According to r2SCAN, Y4MgAg3 in Im-3m has a total spin moment per formula unit of 0.00 μB.

According to PBE, Al3InLa4 in Amm2 has a net magnetic moment of 0.00 μB per formula unit.